DFT results

- Aurivillius Bi2NbO5F in #29: r2SCAN effective hole mass along the crystallographic c axis 1.7 m_e, hole mass along the a-axis 2.2 m_e
- defect chalcopyrite ZnGa2Te4 in I-4: r²SCAN+rVV10 number of electrons in occupied 3d states per Zn atom 10, occupied Zn 3d band centre relative to the VBM -6.98 eV, number of electrons in occupied 4s states per Ga atom 1.2, occupied Ga 4s band centre relative to the VBM -7.06 eV, number of electrons in occupied 4p states per Ga atom 1.9, number of electrons in occupied 5s states per Te atom 1.7
- MnMo2F12 in P-1: r²SCAN+U+rVV10 absolute value of the nuclear quadrupole coupling constant of molybdenum 6.96 MHz, highest nuclear quadrupole resonance frequency of molybdenum 2.04 MHz
- Tl2SmDyS4 in P2/m: r²SCAN+rVV10 (remark: 4f levels left out) convex hull distance ΔE_hull 2 meV/atom, crystallographic density D_x 6.72 g/cm^3, formation energy per atom including spin-orbit coupling -1.685 eV atom⁻¹
- Cu5Sc5O13 in #1, (100) slab, terminated by O over Sc, from the bulk band edges: HSE06 valence band maximum below the vacuum level 6.79 eV
- Fe3ZnC in R-3m, (0001) surface: r2SCAN WF 5.00 eV
- BaNi2S4 in #11, electrons in the conduction band: r²SCAN + SOC (remark: The undoped crystal's own electrons and holes change the coefficient by 10 μV/K or more up to 10¹⁸ per cm³ at 600 K and up to 10¹⁹ at 900 K, and the second set's often at heavier doping and lower temperature too. Those values hang on the gap, and on giving electrons and holes the same relaxation time. r2SCAN usually makes a gap too narrow. HSE06 gives these bands a gap of 1.95 eV) thermopower S with 1e+18 carriers/cm³ at 300 K -604 μV/K, thermopower S with 1e+19 carriers/cm³ at 300 K -407 μV/K, thermopower S with 1e+20 carriers/cm³ at 300 K -217 μV/K, thermopower S with 1e+21 carriers/cm³ at 300 K -58 μV/K
- C13H9MnNO5 in #74: r²SCAN+rVV10 shifted to the HSE06 gap refractive index in the long-wavelength limit 1.74, electronic dielectric constant 3.03, n at 589 nm 1.82, long-wavelength birefringence 0.109, optical birefringence at 589 nm 0.134, Abbe's number 8.8
- Mn2CrSe6 in #12: r²SCAN+rVV10 shear modulus μ 14.4 GPa, Young's modulus E 38.4 GPa, ν 0.33, crystallographic density D_x 5.51 g/cm^3, bulk modulus of elasticity 34.3 GPa, universal anisotropy factor A_U 4.6
- MgHf4In5 in #123: r2SCAN PDOS(E_F) of hafnium 5d orbitals per eV per atom of Hf 0.78, PDOS(E_F) of indium 5s orbitals per eV per atom of In 0.031, PDOS(E_F) of indium 5p orbitals per eV per atom of In 0.20
- Y3Mg2Zn2 in C2/m: r2SCAN volume-specific absorption cross-section σ_abs/V of a small sphere in H₂O (400–700 nm) 19 μm²/μm³, volume-specific absorption cross-section σ_abs/V of a small sphere in H₂O (700–1350 nm) 6.8 μm²/μm³
- Ca2AgAu in P21/m: r2SCAN avg. Bader vol. (Ca) 15.4 Å^3, avg. Bader vol. (Ag) 34.6 Å^3, avg. Bader vol. (Au) 38.1 Å^3
- Zr2PdGa in #38: r2SCAN ε_2^inter(0.5 eV) 41, ε_2^inter(0.75 eV) 43, ε_2^inter(1 eV) 45, ε_2^inter(1.25 eV) 27, ε_2^inter(1.5 eV) 22, ε_2^inter(2 eV) 19
- C8H22N8NiO10 in #2: r²SCAN+rVV10 effective mass of electrons at an angle of 5° to the crystallographic b axis 9.5 m_e
- ScAl3C3 in P63/mmc, Pm on Sc's site, in the growth that favours it most: r²SCAN with HSE06 band edges formation energy E_f of the defect with charge 0 for a Fermi level at the top of the valence band 0.28 eV, formation energy E_f of the defect with charge -1 for a Fermi level at the top of the valence band 1.20 eV, formation energy E_f of the defect with charge -2 for a Fermi level at the top of the valence band 2.22 eV
- potassium hexafluoroiridate(IV) in #164: r2SCAN a 5.775 Å, unit-cell parameter c 4.535 Å, crystallographic density D_x 4.873 g/cm^3, nearest-neighbor distance averaged over all atoms 2.136 Å; vs measured: a = 5.8, c = 4.63 Å (hexagonal, X-ray powder diffraction)
- Cs8PbSn7I8O48 in P312: r²SCANh calculated band-gap energy 3.79 eV
- Ta2VSb in Ama2: r2SCAN volume-specific absorption cross-section σ_abs/V of a small sphere in H₂O (400–700 nm) 11 μm²/μm³, volume-specific absorption cross-section σ_abs/V of a small sphere in H₂O (700–1350 nm) 3.7 μm²/μm³
- SrTaO2N in C2221: r2SCAN avg. Bader vol. (Sr) 15.9 Å^3, avg. Bader vol. (Ta) 9.3 Å^3, avg. Bader vol. (O) 12.9 Å^3, avg. Bader vol. (N) 14.3 Å^3
- BrI in #63, (001) plane strained biaxially by -3%, remaining dimensions unchanged: r²SCAN+D3(BJ) (remark: doubtful: two programs disagree under rev-vdW-DF2) E_strained − E_unstrained 4.879 meV/atom
- DyPd2Si2 in #139, (001) slab, terminated by half a layer of Si over 2 Pd: r2SCAN WF 4.74 eV
- Ta4Mn5CoAl2 in #115, (100) slab: r2SCAN surface energy 2.38 J m-2
- In4Au3SnBi in P3m1, Ge substituting for In (site 4 of 4), 1 in 16: AM05 (remark: doubtful: it includes the strain energy of another functional's geometry) energy of substitution 0.43 eV
- BaY2Te4 in #62: r²SCAN+rVV10 maximum phonon frequency 202 cm⁻¹, highest LO phonon frequency at Γ 202 cm⁻¹, average phonon frequency ⟨ω⟩ 103 cm⁻¹, Debye temperature θ_D from the average phonon frequency 198 K, largest phonon band gap 0 cm⁻¹, zero-point energy 19.2 meV/atom